Simulation summary

Y8PtGe3Te4 [R-3m]
functional: r²SCAN+rVV10
orbital-resolved DOS at EF for Y 4d (eV⁻¹ per Y atom): 0.56
orbital-resolved DOS at EF for Pt 5d (eV⁻¹ per Pt atom): 0.16
orbital-resolved DOS at EF for Ge 4s (eV⁻¹ per Ge atom): 0.004
orbital-resolved DOS at EF for Ge 4p (eV⁻¹ per Ge atom): 0.10
orbital-resolved DOS at EF for Te 5s (eV⁻¹ per Te atom): 0.006
orbital-resolved DOS at EF for Te 5p (eV⁻¹ per Te atom): 0.058

amorphous Si10B20N30H40 (at.%, density 1.727 g/cm³)
functional: r²SCAN+rVV10
remark: a learned potential made the glass; this method failed its lab check; its conductivities tend to be low
harmonic (Allen-Feldman) thermal conductivity at 100 K: 0.287 W/mK
harmonic (Allen-Feldman) thermal conductivity at 150 K: 0.403 W/mK
harmonic (Allen-Feldman) thermal conductivity at 200 K: 0.494 W/mK
harmonic (Allen-Feldman) thermal conductivity at 250 K: 0.567 W/mK
harmonic (Allen-Feldman) thermal conductivity at 400 K: 0.716 W/mK
harmonic (Allen-Feldman) thermal conductivity at 500 K: 0.777 W/mK

Al8NP7 [P-4m2], at 1.5 GPa
functional: DFT-PBEsol
calculated lowest direct bandgap: 0.804 eV

RaPbF4 [P4/nmm]
functional: r²SCAN+rVV10
basal-plane hole effective mass: 2.5 m_e

Sr4FeRh2O9 [P321]
functional: r²SCAN+U
cell volume per atom: 13.4 Å3/atom

Al3PSb2 [I-4m2]
functional: DFT-r2SCAN
lowest q = 0 optical phonon frequency ν_opt (minus sign if imaginary): 67.28 cm⁻¹
lattice thermal conductivity (κxx + κyy + κzz)/3 at 300 K: 32.90 W/mK
lattice thermal conductivity perpendicular to the c axis at 300 K: 36.65 W/mK
isotopically pure lattice thermal conductivity κ_pure at 300 K, averaged over x, y and z: 33.73 W/mK

Li3FeCr2O6 [C2/m]
functional: DFT-r2SCAN
density: 4.36 g/cc
decomposition energy (negative if stable): 9 meV per atom
E_coh: 5.03 eV/atom

lithium aluminum telluride [I-42d], at 300 K
functional: r²SCAN+rVV10
median mean free path of heat carriers: 79 nm
median heat-carrier speed: 1.6 km/s
median phonon lifetime (heat-carrying modes): 46 ps

Ga4AlP3As2 [Imm2]
functional: r²SCAN+D4
calculated lowest direct bandgap: 1.637 eV

Ca2RhGa [R3m]
functional: r²SCAN+rVV10
bulk elastic modulus: 34 GPa

CaCrP2O7 [P-1], at 600 K
functional: r²SCAN+U
cubic anharmonicity of the forces at classical thermal amplitudes as a percentage of the harmonic term: 18
four-phonon share of heat-carrying phonon scattering in per cent: 22
percentage of κ_lat carried by phonon coherences: 34

Pb2Te3 [C2/c], electrons
functional: HSE06 + SOC
thermoelectric power (TEP) at 300 K with doping of 1e+18 per cubic centimetre: -443 μV K⁻¹
thermoelectric power (TEP) at 300 K with doping of 1e+19 per cubic centimetre: -250 μV K⁻¹
thermoelectric power (TEP) at 300 K with doping of 1e+20 per cubic centimetre: -91 μV K⁻¹
thermoelectric power (TEP) at 300 K with doping of 1e+21 per cubic centimetre: -31 μV K⁻¹

MoCu6Zn [P4/mmm]
functional: DFT-PBEsol
elastic stiffness coefficient c33: 189.3 GPa
elastic stiffness coefficient c44: 102.5 GPa
Voigt-Reuss-Hill Poisson ratio ν_VRH: 0.359
polycrystalline longitudinal sound velocity: 5.105 km/s
polycrystalline transverse sound velocity: 2.396 km/s
Debye temperature from elastic wave velocities: 348.9 K

NiPdPtAl [I-4m2]
functional: DFT-r2SCAN
formation enthalpy: -0.61 eV/atom

La2Ir4CuP3 [P-4m2]
functional: DFT-r2SCAN
Vzz(La): 2.45 ×10²¹ V/m²
magnitude of e²qQ/h at the La site: 12.2 MHz
highest La NQR frequency: 2.59 MHz
Vzz(Cu): -0.49 ×10²¹ V/m²
asymmetry parameter of the electric field gradient at Cu: 0.00

MnFePt2Ni4 [C222]
functional: DFT-PBEsol
density of electronic states g(E) within roughly 0.4 eV on either side of the Fermi level: 1.258 states/eV per atom
spin polarisation in the vicinity of the Fermi level: -8.29 %
Hill-averaged shear modulus GH: 94.26 GPa
VRH Young's modulus: 245.9 GPa
maximum phonon frequency at Γ (simulation cell): 276.0 cm⁻¹
maximum atom-resolved spin moment: 3.051 μ_B

FrEuSiS4 [P212121]
functional: r²SCAN+rVV10
depth of the other spin channel's band edge below the valence band maximum: 0.18 eV
opposite-spin CBM relative to the overall CBM: 3.66 eV

Gd3NbO7 [Cmcm]
functional: DFT-r2SCAN
remark: the magnetic order is undecided
highest magnetic moment on any atom: 6.87 μ_B
spontaneous magnetization: 0.00 T
energy of the lowest non-ferromagnetic order relative to the ferromagnetic state: -3 meV per magnetic atom

HfTi4C5 [R-3m]
functional: GFN1-xTB (tight binding)
cell volume per atom: 10.2 Å3/atom

Sc3As2Se [P6_3/mmc], -1.5% uniaxial strain along [0001]
functional: DFT-PBEsol
cell volume per atom: 19.8 Å3/atom

MgFePt6 [P4/mmm]
functional: DFT-r2SCAN
bulk elastic modulus: 225 GPa

PdPt15Cu4 [P4/mmm]
functional: DFT-r2SCAN
unscreened free-carrier plasma energy ħω_p: 5.30 eV
lowest principal unscreened plasma frequency: 4.84 eV
−ε1/ε2 at 633 nm: 0.92
solar absorptance of an opaque sample: 22 %
VLT (10 nm film): 19 %
hyperbolic spectral bandwidth Δ(ħω): 0.00 eV

silver bismuth sulfide [R-3m]
functional: DFT-r2SCAN
Vzz(Ag): 0.96 ×10²¹ V/m²
asymmetry parameter of the electric field gradient at Ag: 0.00
Vzz(Bi): 3.08 ×10²¹ V/m²
asymmetry parameter of the electric field gradient at Bi: 0.00
magnitude of e²qQ/h at the Bi site: 31.4 MHz
highest Bi NQR frequency: 5.23 MHz

Bi2TeS2 [R3m], at 300 K
functional: r²SCAN+rVV10
a-axis κph within one 100 nm crystallite: 1.6 W/mK
phonon thermal conductivity in the b direction inside one 100 nm grain: 1.6 W/mK
intragrain lattice thermal conductivity along c for a grain size of 100 nm: 0.35 W/mK

YPd2Al3 [P6/mmm], on the lattice of UPd2Al3
functional: PET-OMat-S (machine-learned potential)
Hill-averaged shear modulus GH: 59.66 GPa
VRH Young's modulus: 152.3 GPa
elastic stiffness coefficient c11: 185.0 GPa
elastic stiffness coefficient c12: 69.46 GPa
elastic stiffness coefficient c13: 75.73 GPa
elastic stiffness coefficient c33: 214.0 GPa

thorium nitride bromide [P4/nmm], -1.5% biaxial strain in the (001) plane, other dimensions held
functional: DFT-PBEsol
remark: doubtful: it relaxed to a cell whose proportions differ from the given one's by over 8%
ΔE vs. the undeformed cell: 7.369 meV per atom
mean in-plane stress (negative in compression): -3.853 GPa

ScGa2 [P2_1/m]
functional: DFT-r2SCAN
density of electronic states g(E) within roughly 0.4 eV on either side of the Fermi level: 0.531 states/eV per atom
maximum phonon frequency at Γ (simulation cell): 275.0 cm⁻¹

V6MnIn [Pm-3]
functional: DFT-r2SCAN
In 5p electron count per atom (filled states): 2.8
DOS-weighted average of E − EF over occupied In 5p states: -3.03 eV

PdSnSe3 [C2/m]
functional: r²SCAN + SOC
remark: The undoped crystal's own electrons and holes change the coefficient by 10 μV/K or more up to 10¹⁹ per cm³ at 900 K, and the second set's often at heavier doping and lower temperature too. Those values hang on the gap, and on giving electrons and holes the same relaxation time. r2SCAN usually makes a gap too narrow
thermopower of the undoped material at 600 K assuming DOS-proportional scattering: -510 μV K⁻¹
thermopower of the undoped material at 900 K assuming DOS-proportional scattering: -334 μV K⁻¹

Zn0.514Cd0.486Te [F-43m], disordered solid solution
functional: DFT-HSE06
calculated band gap including spin-orbit coupling: 1.62 eV
calculated band gap bowing parameter: 0.27 eV

MgNiPd6 [P4/mmm]
functional: r²SCAN + SOC
spin magnetization μ₀M: 0.22 T

A15 Cr3Ir, (111) surface plane, top layer 3 Cr, then Ir
functional: DFT-r2SCAN
WF: 4.00 eV